First-principles data

* NaCeCuTe3 (Cmcm): r2SCAN+rVV10 distance to the convex hull 43 meV per atom, cohesion energy 3.88 eV atom⁻¹, mass density 5.77 g/cc, ΔHf (incl. SOC) -1.030 eV atom⁻¹